Computed values

[GGA-PBEsol] VTi2SiC4 (P3m1), -1.5% uniaxial strain along [11-20], other dimensions held: frequency of the lowest Γ-point optical mode (negative values denote imaginary frequencies) = 77.95 1/cm